Simulation summary

Compound  Space group  Method  Result
Ta2WMoN2  P4mm, No. 99  DFT-r2SCAN  cell volume 74.28 Å³; number of formula units Z 1
MnCo3  Pmmn  DFT-r2SCAN  volume of the conventional unit cell 93.12 Å³; number of atoms in the cell 8; volume per atom 11.64 Å³
Rb2Mg17Te18  P-4m2, No. 115  r2SCAN+rVV10  volume of the conventional unit cell 1254 Å³; number of atoms in the cell 37
ordered Zr0.5Ti0.5O2  I41/a, No. 88  rigid-ion Morse (force field)  unit cell volume 263.0 Å³; number of atoms in the cell 24